DFT results

When NdRhGe (Pnma) is calculated with r²SCAN, the plasma frequency is 2.63 eV, the rms electron group velocity at E_F is 2.98 ×10⁵ m/s, the interconnect figure of merit ρλ is 23.0 ×10⁻¹⁶ Ω m², the minimum plasma energy ħω_p is 2.41 eV, the largest principal plasma frequency is 2.87 eV and the electrical resistivity times electron mean free path (ρ·λ) for transport along the best axis is 21.2 ×10⁻¹⁶ Ω m².
We ran r²SCAN on orthorhombic Y₄C₂Te (Cmcm) and found that its shear modulus is 57.2 GPa, its elastic modulus is 142 GPa, its Poisson's ratio is 0.24, its density ρ is 5.57 g/cm³, its hydrostatic bulk modulus is 89.2 GPa and its universal anisotropy index A^U is 0.23.
When monoclinic Sc₂Mn₄Ni₃C₃ (C2/c) is calculated with r²SCAN, the partial DOS of Sc 3d states at E_F per eV and Sc atom is 0.27, the partial DOS of Mn 3d states at E_F per eV and Mn atom is 0.55, the partial DOS of Ni 3d states at E_F per eV and Ni atom is 0.51 and the partial DOS of C 2p states at E_F per eV and C atom is 0.13.
When Y2RhPd (Fm-3m) is calculated with r²SCAN, the elastic tensor component C11 is 158 GPa, the elastic tensor component C12 is 80.5 GPa and the elastic tensor component C44 is 33.8 GPa.
When Rh2Zn5Ga (Pbam) is calculated with r²SCAN, the product of resistivity and electron mean free path along the least favourable axis is 12.8 ×10⁻¹⁶ Ω m².
When Hf6IrSn2 (P-62m) is calculated with r²SCAN, the hafnium 5d occupation number per atom is 3.1, the Hf 5d-band center vs. E_F (occupied states) is -1.92 eV, the iridium 5d occupation number per atom is 7.8, the Ir 5d-band center vs. E_F (occupied states) is -3.61 eV, the tin 5s occupation number per atom is 1.3 and the Sn 5s-band center vs. E_F (occupied states) is -8.13 eV.
We ran r2SCAN+rVV10 on C6H12CuN2O4 (P21/c) and found that its average electron effective mass is 34.00 m₀.
We ran HSE06 on the Ge_Zr–V_Zr pair in monoclinic ZrO₂ (P2₁/c) (remark: Ge_Zr–v_Zr(-6) may not be converged; v_Zr can rearrange into a lower defect) and found that its complex binding energy (Fermi level at the conduction band minimum, > 0 is attractive) is -0.72 eV.
We ran HISS on cubic Ba₂CePuO₆ (Fm3̄m) and found that its calculated band gap is 4.0 eV.
When monoclinic TaNi₂Te₃ (P2₁/m) is calculated with r2SCAN+rVV10, the layer-to-layer distance in the crystal is 6.95 Å and the closest interlayer contact distance is 3.88 Å.
We ran r2SCAN with HSE06's shift on amorphous Al56Hf44 oxynitride with 26% N (remark: a learned potential made the glass) and found that its calculated Tauc gap is 4.252 eV and its n(633 nm) is 2.046.
When Pnma TlAgTe(100) on Fd-3m MgSc2S4(100) is calculated with r2SCAN+rVV10, the work of separation W_sep is 0.81 J/m², the shortest nearest-neighbour distance across the interface is 2.59 Å and the dipole potential step across the interface is -1.61 eV.